Q: What does DFT-PBEsol give for CuW [P4/mmm, tetragonal]?
A: The unit-cell volume (Z = 1) is 27.13 Å³.

Task: estimate the DFT-r2SCAN result for ScAgKCsCl$_{6}$ [F$\bar{4}$3m, cubic].
Answer: unit cell volume 1120 Å³, number of atoms in the cell 40 and volume per atom 28.01 Å³

Q: What does DFT-r2SCAN give for InTlCs$_{2}$F$_{6}$ [C2/m, monoclinic]?
A: The volume of the unit cell (20 atoms) is 421.4 Å³.

Task: estimate the PET-OMat-S (machine-learned potential) result for CdNi$_{4}$Y [F$\bar{4}$3m, cubic].
Answer: cell volume V 346.3 Å³ and number of formula units Z 4